When CaZnAs in C2/m, No. 12 is calculated with DFT (r2SCAN), the theoretical E_gap is 0.12 eV.
When C12H10Cl2N6O8 in P-1, No. 2 is calculated with hybrid DFT (HSE06), the theoretical E_gap is 2.98 eV.
We ran r2SCAN+rVV10 shifted to the HSE06 gap on Bi4SnTe7 in P-3m1, No. 164 and found that its n∞ is 5.27, its ε∞ is 27.7, its index of refraction at 589 nm is 6.56, its Δn (long-wavelength limit) is 0.247, its Δn at 589 nm is 0.619 and its direct absorption onset at α = 1 μm⁻¹ is 1.01 eV.
We ran r2SCAN+rVV10 on the Ir(001)/ScPO4(100) interface and found that its equilibrium interface separation deq is 1.96 Å.